First-principles data

AgGa$_{3}$ [Pm$\bar{3}$m] by r²SCAN -> cell volume V (4 atoms) 70.68 Å³
CaWO4 [I41/a] by r²SCAN+rVV10 -> cell volume V 306.5 Å³, number of atoms in the cell 24
CsI2 [C2/m] by LDA -> cell volume V (12 atoms) 567.9 Å³, volume per atom 47.33 Å³
Ti$_{3}$Si [Cmcm] by r²SCAN+rVV10 -> cell volume V 245.2 Å³, number of formula units Z 4
TaWN [P4/nmm] by MACE-MPA-0 (machine-learned potential) -> cell volume V 74.32 Å³, number of atoms in the cell 6
Rb$_{6}$Ta$_{5}$V$_{5}$O$_{28}$ [Pm] by r²SCAN -> cell volume V (44 atoms) 614.7 Å³, volume per atom 13.97 Å³
TeBr$_{3}$ [Cm] by SCAN+rVV10 -> cell volume V 539.7 Å³, number of formula units Z 4, volume per atom 33.73 Å³
TlYTe$_{2}$ [I4/mcm] by LDA -> cell volume V 486.8 Å³, number of atoms in the cell 16, volume per atom 30.43 Å³
Ta$_{2}$W$_{2}$CN$_{3}$ [P3m1] by SCAN -> cell volume V 83.99 Å³, number of atoms in the cell 8
SrAs2F8 [C2/m] by rev-vdW-DF2 -> cell volume V 332.5 Å³, number of atoms in the cell 22
TaRe$_{2}$ [I4/mmm] by GGA-PBEsol -> cell volume V 93.27 Å³, number of formula units Z 2, volume per atom 15.54 Å³
Th3N4 [R-3m] by r²SCAN+rVV10 -> cell volume V (hexagonal axes) 353.4 Å³, number of formula units Z 3